DFT results

At the r2SCAN+SOC level, RhCa3Sr (P-1, triclinic) shows a mean density of states in a window of roughly ±0.4 eV centred on E_F of 0.657 states/eV per atom.

At the RS-DDH level, SrThCl6 (R-3) shows a calculated E_g^dir of 8.252 eV.

According to r2SCAN+rVV10, C8H11ClCoN3O5P (C2/m, monoclinic) has a mean Bader effective charge Q_B of Co of 1.36 e, a mean Bader effective charge Q_B of C of 0.22 e, a mean Bader effective charge Q_B of P of 3.69 e, a mean Bader effective charge Q_B of O of -1.40 e, a mean Bader effective charge Q_B of N of -1.00 e and a mean Bader effective charge Q_B of H of 0.35 e.

According to r2SCAN, BaMnPtO6 (P312) has a Pugh's ratio B/G of 2.58, a longitudinal elastic wave velocity (v_l) of 4.96 km s⁻¹, a S-wave velocity V_S of 2.51 km s⁻¹, a v_m of 2.81 km s⁻¹, a Debye temperature θ_D of 344 K and a minimum phonon thermal conductivity of 0.94 W m-1 K-1.

According to r2SCAN+rVV10 with HSE06 band edges, the point defect Mg_{Dy} in Al3DyCl12 (P3112, trigonal) has a number of unpaired spins in the +1 charge state (4f electrons not counted) of 0.00, a number of unpaired spins in the 0 charge state (4f electrons not counted) of 1 and a number of unpaired spins in the -1 charge state (4f electrons not counted) of 0.00.

According to HSE06, CrTi2HfC4 (C2/m, monoclinic) has a calculated electronic band gap of 0.0 eV.

At the LDA level, CdClI (P21/m, monoclinic) (+3.6% uniaxial strain along [001], other dimensions held) shows a calculated electronic band gap of 2.0 eV.

According to r2SCAN shifted to the HSE06 gap, KInSe2O6 (Pnma, orthorhombic) has a photon energy at which the direct absorption coefficient reaches 1 μm⁻¹ of 5.28 eV, a calculated blueshift of the absorption onset from the bandgap of 0.48 eV, a photon energy at which the direct absorption coefficient reaches 10 μm⁻¹ of 5.62 eV, an α_direct at λ = 589 nm of 0.00 per μm and an ideal solar cell efficiency for a 0.5 μm thick absorber with direct absorption only of 0.0 %.

At the TASK level, KRhSe2 (R3m) (+3% biaxial strain in the (0001) plane, other dimensions held) shows a calculated E_g^dir of 1.488 eV.

According to HSE06, K4Ca(CN2)3 (Im-3m) has a calculated electronic band gap of 4.9 eV.

According to r2SCAN+rVV10, C substituting for N in ZnHfN2 (I-42d) (1 in 16) has a calculated maximum bandgap in the neighbourhood of the Fermi energy of 1.396 eV and a calculated E_LUMO − E_HOMO of 0.542 eV.

According to r2SCAN, AgCoHf4 (P4/mmm, tetragonal) has an EFG V_zz (Co) of -1.52 ×10²¹ V/m², an asymmetry parameter η of the Co EFG tensor of 0.00, an abs(C_Q) for Co of 15.5 MHz, a highest-frequency Co NQR line of 3.32 MHz, an EFG V_zz (Ag) of -5.80 ×10²¹ V/m² and an asymmetry parameter η of the Ag EFG tensor of 0.00.

At the PET-OMat-S+D3(BJ) (machine-learned potential) level, MoCa2SeO8 (I-4, tetragonal) (1 + 1 superlattice) shows an elastic-constant Debye temperature T_D of 454.6 K.

According to r2SCAN, Na6O5AsCl (F-43m, cubic) has a mean atomic volume of 17 Å³ per atom.

According to r2SCAN with HSE06 band edges, Si vacancy in K-phase YSiO2N (C2/c) (site 8f at 0.22 0.46 0.12) (remark: further charges may be stable; By its imaginary polar vibration the perfect crystal would distort at 0 K, and these numbers are for the undistorted form) has a zero-phonon transition energy for electron capture by the q = -1 defect of 2.89 eV, a reorganization energy for electron capture by the q = -1 defect of 1.45 eV, a ⟨ħω⟩ (e⁻ capture, initial q = -1) of 97 meV, a lower bound on the Huang–Rhys factor S for electron capture in charge state -1 of 14.9, a classical ΔE_b for nonradiative electron capture at charge -1 of 0.36 eV and a free-to-bound emission peak (radiative electron capture, initial q = -1) of 1.44 eV.

At the GW (G0W0 from HSE06) level, PbZrSi2O7 (C2) (on the lattice of CaZrSi2O7) shows a calculated E_g^dir of 5.998 eV.